{"compound": "La1 Ni1", "space_group": "#63", "method": "PBEsol", "density of states within about 0.2 eV of the Fermi energy [states/eV per atom]": 0.829, "average v_F [10⁵ m/s]": 3.959, "direction-averaged Drude plasma frequency [eV]": 4.600, "directionally averaged resistivity–mean free path product [10⁻¹⁶ Ω m²]": 11.31}
{"compound": "Al1 Nb1 Ru2", "space_group": "#225", "system": "at 6 GPa", "method": "AM05", "density of states within about 0.2 eV of the Fermi energy [states/eV per atom]": 0.088}
{"compound": "B2 Ti1 V1", "space_group": "#123", "system": "on the lattice of TiVC2", "method": "PBEsol", "density of states within about 0.2 eV of the Fermi energy [states/eV per atom]": 0.336, "average v_F [10⁵ m/s]": 6.393, "direction-averaged Drude plasma frequency [eV]": 6.414, "Drude ħω_p (ab-plane component) [eV]": 6.380, "free-carrier plasma energy in the c direction [eV]": 6.482, "directionally averaged resistivity–mean free path product [10⁻¹⁶ Ω m²]": 7.941}
{"compound": "fluorite-type LaH2", "space_group": "#225", "system": "-1% biaxial strain in the (001) plane", "method": "LDA", "density of states within about 0.2 eV of the Fermi energy [states/eV per atom]": 0.320, "average v_F [10⁵ m/s]": 5.046}
{"compound": "Ag1 Pd2 Sn1", "space_group": "#187", "system": "on the lattice of Au2AgSn", "method": "r2SCAN", "density of states within about 0.2 eV of the Fermi energy [states/eV per atom]": 0.342, "average v_F [10⁵ m/s]": 7.078, "direction-averaged Drude plasma frequency [eV]": 5.194, "Drude ħω_p (ab-plane component) [eV]": 5.527, "free-carrier plasma energy in the c direction [eV]": 4.454, "directionally averaged resistivity–mean free path product [10⁻¹⁶ Ω m²]": 15.40}
{"compound": "Ag1 Ni1 Ru2", "space_group": "#139", "method": "PBEsol", "density of states within about 0.2 eV of the Fermi energy [states/eV per atom]": 1.250, "average v_F [10⁵ m/s]": 3.526, "modulus of rigidity (Hill average) [GPa]": 81.49, "Hill Young's modulus E_H [GPa]": 219.9, "C11 [GPa]": 344.0, "C12 [GPa]": 217.4}
{"compound": "Mo1 Ru3", "space_group": "#221", "method": "PBEsol", "density of states within about 0.2 eV of the Fermi energy [states/eV per atom]": 0.868, "modulus of rigidity (Hill average) [GPa]": 178.2, "Hill Young's modulus E_H [GPa]": 452.3, "direction-averaged Drude plasma frequency [eV]": 7.928, "directionally averaged resistivity–mean free path product [10⁻¹⁶ Ω m²]": 5.232, "polycrystalline Poisson's ratio ν (Hill average)": 0.269}
{"compound": "Hf1 Se4 Sn1", "space_group": "#123", "system": "at 4 GPa", "method": "SCAN", "density of states within about 0.2 eV of the Fermi energy [states/eV per atom]": 0.503}
{"compound": "Al2 Cu1 Rh1", "space_group": "#156", "system": "on the lattice of AgCuAl2", "method": "PBE", "remark": "doubtful", "density of states within about 0.2 eV of the Fermi energy [states/eV per atom]": 0.516}
{"compound": "Li3Mg2", "space_group": "C2/m", "system": "(110) surface, 9.1 Å film", "method": "PBEsol+D3(BJ)", "remark": "doubtful", "density of states within about 0.2 eV of the Fermi energy [states/eV per atom]": 0.551}
{"compound": "CaC2-type LaC2", "system": "-1.2% biaxial strain in the (001) plane", "method": "LDA", "density of states within about 0.2 eV of the Fermi energy [states/eV per atom]": 0.324, "average v_F [10⁵ m/s]": 7.597, "strain energy per atom [meV/atom]": 4.674, "average of the two in-plane principal stresses (tension taken as positive) [GPa]": -3.233}
{"compound": "Nb1 Se2", "system": "atomically thin sheet", "method": "PBE+rVV10L", "density of states within about 0.2 eV of the Fermi energy [states/eV per atom]": 0.699}
{"compound": "antifluorite Rh2P", "method": "PBE", "density of states within about 0.2 eV of the Fermi energy [states/eV per atom]": 0.326, "average v_F [10⁵ m/s]": 8.403}
{"compound": "Co1 Te1", "space_group": "#194", "method": "PBE", "remark": "doubtful", "density of states within about 0.2 eV of the Fermi energy [states/eV per atom]": 0.850, "average v_F [10⁵ m/s]": 3.187}
{"compound": "β-LiAl", "space_group": "#227", "system": "+1.5% uniaxial strain along [111]", "method": "PBE", "density of states within about 0.2 eV of the Fermi energy [states/eV per atom]": 0.177, "average v_F [10⁵ m/s]": 5.550}
{"compound": "hexagonal close-packed Lu", "system": "at 1.5 GPa", "method": "PBE+D3", "density of states within about 0.2 eV of the Fermi energy [states/eV per atom]": 1.545, "average v_F [10⁵ m/s]": 3.416}
{"compound": "TaNb2VC2", "space_group": "Cm", "system": "+3.6% uniaxial strain along [100]", "method": "PBEsol", "density of states within about 0.2 eV of the Fermi energy [states/eV per atom]": 0.435}
{"compound": "Cu1 Zn1", "space_group": "#221", "system": "on the lattice of AuZn", "method": "revPBE", "density of states within about 0.2 eV of the Fermi energy [states/eV per atom]": 0.293, "average v_F [10⁵ m/s]": 13.02}
{"compound": "antiperovskite MgCNi3", "system": "+1% biaxial strain in the (001) plane", "method": "PBE", "density of states within about 0.2 eV of the Fermi energy [states/eV per atom]": 0.884, "strain energy per atom [meV/atom]": 2.326, "average of the two in-plane principal stresses (tension taken as positive) [GPa]": 3.342}
{"compound": "B2 ScCd", "space_group": "#221", "method": "PBEsol", "density of states within about 0.2 eV of the Fermi energy [states/eV per atom]": 1.053, "average v_F [10⁵ m/s]": 3.315, "modulus of rigidity (Hill average) [GPa]": 36.10, "Hill Young's modulus E_H [GPa]": 93.50, "C11 [GPa]": 96.41, "C12 [GPa]": 65.77}
{"compound": "A15 V3Co", "system": "on the lattice of V3Rh", "method": "vdW-DF-C09", "density of states within about 0.2 eV of the Fermi energy [states/eV per atom]": 0.842, "maximum atom-resolved spin moment [μB]": 0.000}
{"compound": "HfAl2", "space_group": "P6/mmm", "method": "PBEsol", "remark": "doubtful", "density of states within about 0.2 eV of the Fermi energy [states/eV per atom]": 0.463}
{"compound": "B2 TaW", "method": "PBE", "density of states within about 0.2 eV of the Fermi energy [states/eV per atom]": 0.730, "average v_F [10⁵ m/s]": 6.772, "direction-averaged Drude plasma frequency [eV]": 7.927, "directionally averaged resistivity–mean free path product [10⁻¹⁶ Ω m²]": 6.236}
{"compound": "B2 LiMg", "method": "PBE", "density of states within about 0.2 eV of the Fermi energy [states/eV per atom]": 0.413, "direction-averaged Drude plasma frequency [eV]": 7.031, "directionally averaged resistivity–mean free path product [10⁻¹⁶ Ω m²]": 9.832}